rSCAN run on Ta6CN5 (space group P-31m) finished: unit cell volume = 128.0 Å³, number of atoms in the cell = 12
DFT (r2SCAN) run on Nb6BiTe (space group Pm-3) finished: volume of the conventional unit cell = 149.9 Å³, number of formula units Z = 1
HSE06+D3(BJ) run on Te4AsP3Se2 (space group Cm) finished: volume of the unit cell (20 atoms) = 461.0 Å³
DFT (r2SCAN) run on B2 RuGa (space group Pm-3m) finished: volume of the unit cell = 26.96 Å³, number of atoms in the cell = 2
r2SCAN+D3(BJ) run on P2S7 (space group P-1) finished: unit cell volume = 426.8 Å³, number of atoms in the cell = 18
DFT-PBE run on La4Pd3As4 (space group Imm2) finished: unit cell volume = 531.7 Å³, number of formula units Z = 2
DFT (r2SCAN) run on Na3SbO4 (space group P2/c) finished: cell volume = 193.9 Å³, number of atoms in the cell = 16
rVV10 run on Hf3S3Se2Te (space group Cm) finished: unit cell volume = 458.2 Å³, number of formula units Z = 2
MACE-MPA-0 (machine-learned potential) run on NbLaPb2S2O4 (space group Pmm2) finished: unit cell volume = 219.3 Å³, number of formula units Z = 1
DFT-PBEsol run on Pt4Al3GaGe4 (space group P-43m) finished: cell volume = 208.6 Å³, number of formula units Z = 1, volume per atom = 17.38 Å³
MACE-MPA-0 (machine-learned potential) run on Ni3Cr (space group Pmmn) (remark: not the ground state) finished: unit-cell volume = 88.97 Å³, number of atoms in the cell = 8, volume per atom = 11.12 Å³
DFT (LDA) run on alpha-quartz SiO2 finished: unit cell volume (9 atoms) = 102.7 Å³
DFT-PBE run on B2 AgMg (space group Pm-3m) finished: unit cell volume (2 atoms) = 37.05 Å³
DFT (r2SCAN) run on Mo2CaBaO8 (space group I-4) finished: unit-cell volume = 357.8 Å³, number of formula units Z = 2
DFT (r2SCAN) run on PtNiTe (space group Pnma) finished: unit-cell volume (Z = 4) = 199.4 Å³, volume per atom = 16.62 Å³
r2SCAN+U run on Ca3Cu2O5 (space group Immm) finished: unit-cell volume = 242.8 Å³, number of atoms in the cell = 20
DFT-PBEsol run on FeNi3 (space group R-3m) finished: unit cell volume (hexagonal axes) = 126.8 Å³, number of atoms in the cell = 12
DFT-PBEsol run on Tl2GeTe (space group I-42d) finished: volume of the conventional unit cell (16 atoms) = 552.3 Å³
DFT-PBEsol run on B2 HgLa finished: unit cell volume = 56.54 Å³, number of formula units Z = 1
hybrid DFT (HSE06) run on cubic SrF2 (space group Fm-3m) finished: unit-cell volume = 196.2 Å³, number of atoms in the cell = 12, volume per atom = 16.35 Å³
r2SCAN+rVV10 run on La5Ge2Te2 (space group Cmce) finished: unit cell volume (36 atoms) = 1114 Å³
SevenNet-l3i5 (machine-learned potential) run on Al2PBi (space group R-3m) finished: unit cell volume (hexagonal axes) = 256.8 Å³, number of atoms in the cell = 12
MACE-MPA-0 (machine-learned potential) run on TiZrSc6 (space group Pmm2) finished: cell volume = 181.0 Å³, number of formula units Z = 1, volume per atom = 22.62 Å³
rev-vdW-DF2 run on Ni2SSe (space group P3m1) finished: conventional cell volume = 199.4 Å³, number of formula units Z = 3
r2SCAN+rVV10 run on BiCuC2O6 (space group P-1) finished: unit cell volume (10 atoms) = 129.7 Å³, volume per atom = 12.97 Å³
r2SCAN+rVV10 run on ZnMnS2 (space group Pna21) finished: volume of the unit cell (Z = 4) = 324.2 Å³
MACE-MPA-0 (machine-learned potential) run on NiPtFe2 (space group Pmmm) finished: cell volume (Z = 1) = 51.48 Å³, volume per atom = 12.87 Å³
DFT (r2SCAN) run on Ti2NiAg2S6 (space group P-31m) finished: unit-cell volume (Z = 1) = 202.6 Å³
SevenNet-l3i5 (machine-learned potential) run on ordered Sn0.5Si0.5O2 (space group Cmmm) finished: unit cell volume (12 atoms) = 121.8 Å³
DFT (r2SCAN) run on Mo5Ta2 (space group C2/m) finished: unit-cell volume (14 atoms) = 227.0 Å³
DFT-PBEsol run on Nb3Ag2 (space group P63/mmc) finished: unit cell volume = 198.1 Å³, number of formula units Z = 2
hybrid DFT (HSE06) run on rh-In2O3 finished: unit-cell volume (hexagonal axes) = 380.4 Å³, number of atoms in the cell = 30